Calculated properties

Task: estimate the r²SCAN+SOC result for FeSn2 (I4/mcm) (remark: other calculations of this phase find no net moment).
Answer: total spin moment 1.79 μB per formula unit

Task: estimate the DFT-r2SCAN result for LaBeN2 (Immm, orthorhombic).
Answer: total magnetic moment per formula unit 0.00 μB

Task: estimate the DFT (LDA) result for HfVS4 (C2/m, monoclinic).
Answer: net moment 0.93 μB/formula unit

Q: What does r²SCANh give for cobalt dibromide (P-3m1, trigonal) (remark: in its own antiferromagnetic order)?
A: The net magnetic moment is 0.00 μB per formula unit.

Task: estimate the DFT-r2SCAN result for Ti3Rh4 (R-3, rhombohedral).
Answer: magnetic moment per formula unit 0.00 μB

Task: estimate the DFT-r2SCAN result for LuVBiO (Pmma, orthorhombic).
Answer: magnetic moment 0.00 μB/formula unit

Task: estimate the r²SCAN+rVV10 result for ScIn2Cl4F (P4/mmm, tetragonal).
Answer: magnetic moment 0.00 μB per formula unit

Q: What does DFT-PBE give for Ti8Mn4BeOs3 (Pm-3m) (remark: another spin order may be lower)?
A: The magnetic moment is 1.20 μB/formula unit.

Task: estimate the DFT-PBEsol result for FeNi3 (P4/mmm, tetragonal).
Answer: magnetic moment 4.30 μB per formula unit

Task: estimate the rev-vdW-DF2 result for Bi4As2S3 (P-3m1, trigonal).
Answer: magnetic moment 0.00 μB/formula unit

Q: What does DFT-r2SCAN give for CeNi4Si (Cmmm, orthorhombic)?
A: The net moment per formula unit is 0.00 μB.

Q: What does PBEsol+SOC give for Heusler Zr2TiAl?
A: The magnetic moment per formula unit is 1.41 μB.

Q: What does DFT-r2SCAN give for SrEuAs (I4/mmm)?
A: The magnetic moment per formula unit is 7.6 μB.

Task: estimate the DFT-r2SCAN result for NaAlSi3O8 (P-4).
Answer: magnetic moment 0.00 μB per formula unit

Task: estimate the DFT-r2SCAN result for Li2Mn4CdP4 (Pm, monoclinic).
Answer: net moment per formula unit 0.00 μB

Q: What does DFT-r2SCAN give for Rb3TlCu2F9 (P-3m1, trigonal)?
A: The net moment per formula unit is 0.00 μB.

Q: What does DFT-r2SCAN give for DyFeB4 (Cmmm, orthorhombic) (remark: 4f moments left out)?
A: The net magnetic moment is 1.48 μB/formula unit.

Task: estimate the DFT-PBE result for U4Ga7Al6 (Im-3m, cubic).
Answer: net magnetic moment 0.00 μB/formula unit

Q: What does DFT-PBEsol give for Y6Ni2Cu (Immm, orthorhombic)?
A: The magnetic moment per formula unit is 0.00 μB.

Task: estimate the optB88-vdW result for Cr2WRh9 (P-3m1, trigonal) (remark: another spin order may be lower).
Answer: magnetic moment 3.12 μB per formula unit

Task: estimate the r²SCAN+rVV10 result for LaCuGeTe3 (Cmcm, orthorhombic).
Answer: magnetic moment 0.00 μB/formula unit

Task: estimate the DFT-r2SCAN result for Pd2PtCu (P4/mmm, tetragonal).
Answer: magnetic moment 0.00 μB/formula unit

Task: estimate the r²SCAN+rVV10 result for PdCuSb2 (P-3m1, trigonal).
Answer: total spin moment per formula unit 0.00 μB

Q: What does DFT-r2SCAN give for TaMn7Ni8As8 (F-43m)?
A: The total magnetic moment is 30.0 μB/formula unit.